First-principles data

compound	space group	theory	result
Na2Mn3Cl8	R-3m	r2SCAN+U	avg. Bader vol. (Na) 9.8 Å3; avg. Bader vol. (Mn) 11.4 Å3; avg. Bader vol. (Cl) 31.3 Å3
C12H13NO4	P-1	r2SCAN+rVV10	avg. Bader vol. (C) 9.2 Å3; avg. Bader vol. (H) 6.1 Å3; avg. Bader vol. (O) 15.9 Å3; avg. Bader vol. (N) 12.7 Å3
AgCo₂La₂	Cmmm, orthorhombic	r²SCAN	avg. Bader vol. (La) 23.4 Å3; avg. Bader vol. (Co) 18.5 Å3; avg. Bader vol. (Ag) 29.8 Å3
Mn₂Ca₂O₅	Ima2, orthorhombic	r2SCAN+U	avg. Bader vol. (Ca) 11.6 Å3; avg. Bader vol. (Mn) 9.2 Å3; avg. Bader vol. (O) 13.7 Å3
Ga₂Cu₂ScY	P3̄m1, trigonal	r²SCAN	avg. Bader vol. (Y) 16.4 Å3; avg. Bader vol. (Sc) 10.9 Å3; avg. Bader vol. (Cu) 18.6 Å3; avg. Bader vol. (Ga) 21.0 Å3
TaCu₃Se₂S₂	Cmm2, orthorhombic	r²SCAN	avg. Bader vol. (Cu) 14.6 Å3; avg. Bader vol. (Ta) 13.6 Å3; avg. Bader vol. (Se) 30.9 Å3; avg. Bader vol. (S) 27.3 Å3
LaMg2Ag2In2	R-3m	r²SCAN	avg. Bader vol. (La) 26.2 Å3; avg. Bader vol. (Mg) 7.4 Å3; avg. Bader vol. (Ag) 28.7 Å3; avg. Bader vol. (In) 33.1 Å3
SnCuFeTi	F4̄3m, cubic	r²SCAN	avg. Bader vol. (Ti) 10.8 Å3; avg. Bader vol. (Fe) 15.0 Å3; avg. Bader vol. (Cu) 14.1 Å3; avg. Bader vol. (Sn) 19.3 Å3
Ga₂Co₂La	Fmmm, orthorhombic	r²SCAN	avg. Bader vol. (La) 20.9 Å3; avg. Bader vol. (Co) 16.4 Å3; avg. Bader vol. (Ga) 16.9 Å3
InLaGeSe₄	P2₁, monoclinic	r2SCAN+rVV10	avg. Bader vol. (La) 22.1 Å3; avg. Bader vol. (In) 28.7 Å3; avg. Bader vol. (Ge) 14.9 Å3; avg. Bader vol. (Se) 33.3 Å3
In₉Y₂Ca	P4/mmm, tetragonal	r²SCAN	avg. Bader vol. (Ca) 14.3 Å3; avg. Bader vol. (Y) 17.4 Å3; avg. Bader vol. (In) 27.7 Å3
KIn2AcI6	R3	r2SCAN+rVV10	avg. Bader vol. (K) 22.8 Å3; avg. Bader vol. (In) 33.5 Å3; avg. Bader vol. (Ac) 27.4 Å3; avg. Bader vol. (I) 56.0 Å3